L10 GaTi in P4/mmm by r²SCAN -> C11 221 GPa, C12 69.4 GPa, C13 90.5 GPa, C33 207 GPa, C44 118 GPa, C66 57.6 GPa
FeVNb6 in I4/mmm by r²SCAN -> C11 219 GPa, C12 140 GPa, C13 123 GPa, C33 269 GPa, C44 36.5 GPa, C66 65.6 GPa
Zr4RhCu in Cmmm by r²SCAN -> C11 187 GPa, C12 105 GPa, C13 106 GPa, C22 167 GPa, C23 102 GPa, C33 188 GPa
Co2CuF9 in C2 by r2SCAN+U -> C46 44.3 GPa
C16H16CuN2O5 in P-1 by r2SCAN+rVV10 -> C44 15.8 GPa, C55 7.2 GPa, C66 3.3 GPa, C14 1.1 GPa, C15 -0.6 GPa, C16 -0.1 GPa
Ni2Mg3La3 in C2/m by r²SCAN -> C44 31.0 GPa, C55 14.3 GPa, C66 25.4 GPa, C15 4.7 GPa, C25 -2.6 GPa, C35 -4.1 GPa
Zn2Li3SbO6 in C2/m by r²SCAN -> C44 40.9 GPa, C55 45.8 GPa, C66 82.9 GPa, C15 29.4 GPa, C25 -25.0 GPa, C35 1.5 GPa
Sc3CuN in Cmcm by r²SCAN -> C44 42.4 GPa, C55 67.3 GPa, C66 38.5 GPa
Ag2SbTe2 in P-1 by r2SCAN+rVV10 -> C44 15.0 GPa, C55 17.0 GPa, C66 9.2 GPa, C14 -7.5 GPa, C15 -6.7 GPa, C16 2.2 GPa
Y3CuGe3 in C2/m by r²SCAN -> C11 167 GPa, C12 54.4 GPa, C13 28.2 GPa, C22 166 GPa, C23 63.2 GPa, C33 172 GPa
SnAl4O7 in Pmn21 by r²SCAN -> C44 23.0 GPa, C55 30.1 GPa, C66 46.5 GPa
cristobalite-like GeSe2 in I-42d by r2SCAN+rVV10 and r2SCAN -> C11 42.4 GPa, C12 0.8 GPa, C13 25.7 GPa, C33 42.0 GPa, C44 27.9 GPa, C66 11.4 GPa
RhCo2Se4 in P-1 by r²SCAN -> C45 0.7 GPa, C46 6.8 GPa, C56 0.9 GPa
Zr5IrZn4 in P4/mmm by r²SCAN -> C11 158 GPa, C12 120 GPa, C13 109 GPa, C33 154 GPa, C44 60.0 GPa, C66 73.3 GPa
AlCuF6 in R-3 by r²SCAN -> C11 115 GPa, C12 -13.9 GPa, C13 47.7 GPa, C33 168 GPa, C44 86.2 GPa, C14 -35.1 GPa
Nb5V2Mo4 in C2/m by r²SCAN -> C46 -21.1 GPa